{"compound": "Fe3F8·2H2O", "space_group": "C2/m", "method": "r²SCAN+U", "ρ [g/cm³]": 3.19, "E_hull (compound itself excluded from the hull) [meV per atom]": -3}
{"compound": "B2BeSi2", "space_group": "P-4m2", "method": "DFT (r2SCAN)", "ρ [g/cm³]": 2.69, "E_hull (compound itself excluded from the hull) [meV per atom]": 100, "energy of cohesion [eV/atom]": 5.07, "N(E_F) [per eV per atom]": 0.03}
{"compound": "NaCu2AlP2", "space_group": "Ibam", "method": "vdW-DF3-opt2", "ρ [g/cm³]": 3.39, "E_hull (compound itself excluded from the hull) [meV per atom]": 154}
{"compound": "Li4Ca5C2", "space_group": "I4/mmm", "method": "r²SCAN+rVV10", "ρ [g/cm³]": 1.56, "energy of cohesion [eV/atom]": 2.91, "N(E_F) [per eV per atom]": 0.618}
{"compound": "titanium dioxide(H)", "method": "DFT (r2SCAN)", "ρ [g/cm³]": 3.45, "E_hull (compound itself excluded from the hull) [meV per atom]": 65, "energy of cohesion [eV/atom]": 6.72, "lab value": "density = 3.46 g/cm³ (hollandite TiO2(H)); TiO2 (phase not stated): cohesive energy = 1916 kJ/mol (atomization enthalpy from thermochemical formation enthalpies)"}
{"compound": "La5Cu2O10", "space_group": "I4/mmm", "method": "DFT-PBE", "ρ [g/cm³]": 6.44, "E_hull (compound itself excluded from the hull) [meV per atom]": 61, "energy of cohesion [eV/atom]": 6.11, "N(E_F) [per eV per atom]": 0.46}
{"compound": "NaHoTi2O6", "space_group": "Pm", "method": "DFT (r2SCAN)", "ρ [g/cm³]": 5.77, "E_hull (compound itself excluded from the hull) [meV per atom]": 26}
{"compound": "Ca3Cs2Ge8", "space_group": "C2/m", "method": "DFT (r2SCAN)", "ρ [g/cm³]": 4.15, "E_hull (compound itself excluded from the hull) [meV per atom]": 81, "energy of cohesion [eV/atom]": 3.38}